{"formula": "PdAu6Al", "sg": "Amm2, No. 38", "xc": "r2SCAN meta-GGA", "volume-normalised absorption cross-section of a small spherical particle in water over 400–700 nm [μm²/μm³]": 24, "volume-normalised absorption cross-section of a small spherical particle in water over 700–1350 nm [μm²/μm³]": 2.9}
{"formula": "Nb4SiSe8", "sg": "R3m, No. 160", "xc": "r2SCAN meta-GGA", "calculated lowest direct bandgap [eV]": 0.35}